murdochite-type Mg6MnO8, 300 K by r2SCAN+U -> median mean free path of heat-carrying phonons 44 nm, median speed of heat-carrying phonons 5.2 km/s, median relaxation time τ of the heat carriers 8.4 ps
Ca5Pd6In in Immm by r2SCAN -> unscreened free-carrier plasma energy ħω_p 4.29 eV, minimum unscreened plasma energy over polarizations 4.09 eV, energy of the lowest-lying plasmon 10.13 eV, negative of the ratio of the real to the imaginary part of the permittivity at 633 nm 1.2, solar absorptance at zero transmittance 30 %, VLT (10 nm film) 48 %
Ca2InAlO5 in Cmc21 by r2SCAN (remark: signs depend on the cell's orientation) -> e15 0.23 C m⁻², e24 0.36 C m⁻², e31 0.28 C m⁻², e32 0.20 C m⁻², e33 0.98 C m⁻²
(NO2)IrF6 in Cmmm by r2SCAN+rVV10 -> ΔE_hull 0.0 meV/atom, energy of cohesion 3.61 eV/atom, theoretical density 4.70 g/cm³, SOC-corrected formation energy -1.296 eV/atom
Hf0.625Sn0.375O2 in Pbcn, random alloy by HSE06 -> band gap from the valence band maximum to the conduction band edge near k = (0.04, 0, 0.16) 5.26 eV
Sc3Mo4 in I4/mmm, (100) surface, 4.8 Å film by BEEF-vdW -> calculated bandgap energy 0.00 eV
AgUBr6 in C2 by r2SCAN+rVV10 -> K_0 17 GPa
SrLaIr in P21/m by r2SCAN -> calculated bandgap energy 0.00 eV
Ni2AgCu5 in Pmm2, -2% uniaxial strain along [100] by r2SCAN+rVV10 -> DOS within ~0.2 eV of E_F 0.483 states/eV per atom
Si0.79N0.16H0.05 glass (ρ = 2.418 g/cm³) by r2SCAN+rVV10 (remark: a learned potential made the glass) -> harmonic specific heat at 100 K 0.271 J/(g K), harmonic specific heat at 150 K 0.439 J/(g K), harmonic specific heat at 200 K 0.570 J/(g K), harmonic specific heat at 250 K 0.666 J/(g K), harmonic specific heat at room temperature 0.736 J/(g K), harmonic specific heat at 400 K 0.828 J/(g K)
double antiperovskite Li6OSI2 by PBEsol -> min. optical phonon freq. at Γ (imag. as negative) 80.86 cm-1
ordered Ba1.5Sr0.5GeS4 in Pm by SG4 -> ΔH_f -1.45 eV/atom
Ba2HfSnO6 in Fm-3m, electron carriers by HSE06 with spin–orbit coupling -> maximum power factor divided by relaxation time at room temperature 7.4 ×10¹⁰ W/(m K² s), maximum power factor divided by relaxation time at 600 K 24 ×10¹⁰ W/(m K² s), maximum power factor divided by relaxation time at 900 K 46 ×10¹⁰ W/(m K² s)
Ag3HfCl7 in Cm by PBEsol (remark: doubtful) -> reciprocal of the direction-averaged inverse hole effective mass 2.248 m0
ZnAl2GeSb4 in P2221 by r2SCAN+rVV10 -> r2SCAN-BTE phonon thermal conductivity at room temperature, maximised over all directions 24.30 W/m-K
TbHP4O12 in P21/c by r2SCAN (remark: 4f levels left out) -> band gap pressure coefficient 79.6 meV/GPa, calculated derivative of the band gap with respect to ln V -2.84 eV, calculated derivative of the smallest direct gap with respect to ln V -3.36 eV, B 35.6 GPa
orthorhombic MoO3(100)/orthorhombic Bi2SiO5(100) interface by r2SCAN+rVV10 -> shortest film–substrate distance 2.73 angstrom
DyNiZn in Pnma by r2SCAN -> ΔH_f -0.47 eV/atom
glassy Fe83B17 by r2SCAN (remark: a learned potential made the glass) -> mass per unit volume 7.42 g/cm³
RhGa4Al in I4/mcm by r2SCAN -> optical absorption per unit volume of a small spherical particle in water between 400 and 700 nm 9.2 μm²/μm³, optical absorption per unit volume of a small spherical particle in water between 700 and 1350 nm 4.9 μm²/μm³
In2(C2O4)(SeO3)2·4H2O in P-1, (010) surface, ending in H over O, from the bulk band edges by HSE06 -> surface ionisation energy 7.47 eV
anatase (TiO2), complex formed by a substitutional Nb impurity at the Ti site and a substitutional Mg impurity at the Ti site by r2SCAN -> metastable acceptor level (0/-1) above E_v 0.19 eV
CsSn3Sb3 in Pnma, temperature: 300 by r2SCAN -> r2SCAN-BTE phonon thermal conductivity at room temperature, maximised over all directions 1.98 W/m-K, mean κ_lat at room temperature with no phonon–isotope scattering (r2SCAN phonon BTE) 0.89 W/m-K, four-phonon contribution to the total scattering rate of heat-carrying phonons at room temperature (BTE, r2SCAN) 16.3 %, phonon mean free path at 50% cumulative lattice thermal conductivity at room temperature (BTE, r2SCAN) 12.6 nm, lattice thermal conductivity along the a axis at room temperature from the Boltzmann transport equation with r2SCAN 0.44 W/m-K, lattice contribution to the thermal conductivity along b at room temperature (Boltzmann transport, r2SCAN meta-GGA) 1.98 W/m-K
NaMgRhF6 in P-31c by HSE06 -> calculated bandgap energy 4.73 eV